Computed values

compound  symmetry  method  result
tetragonal Ir16Hf15La8Sr  P-4m2  PBEsol  unit-cell volume (Z = 1) 886.0 Å³
orthorhombic GaAg3Ba2  Pmm2  LDA  conventional cell volume (6 atoms) 162.0 Å³